Within r2SCAN meta-GGA, Tl4Ca3F12 (R-3m) is found to have a conventional cell volume (hexagonal axes, 57 atoms) of 1046 Å³.